First-principles data

An ultrathin sheet of MoSeS was studied in WC (remark: doubtful: it includes the strain energy of another functional's geometry), where its mixing energy relative to isostructural MoSe2 and MoS2 sheets equals -1.741 meV/atom.